First-principles data

Task: estimate the r2SCAN with HSE06 band edges result for Mg_Al in AlIn3O6 in #148 (3b (0, 0, 0.5)) (remark: further charges may be stable).
Answer: (0/1-) level relative to the valence band maximum 0.86 eV and (0/1-) level's depth below the conduction band minimum 2.48 eV

Task: estimate the DFT-HSE06 result for V_O in C-type dysprosium sesquioxide (remark: 4f levels left out).
Answer: (2+/1+) level relative to the valence band maximum 3.07 eV, (2+/1+) level's depth below the conduction band minimum 2.41 eV, (1+/0) level relative to the valence band maximum 4.18 eV, (1+/0) level's depth below the conduction band minimum 1.31 eV, (0/1-) level relative to the valence band maximum 5.38 eV and (0/1-) level's depth below the conduction band minimum 0.11 eV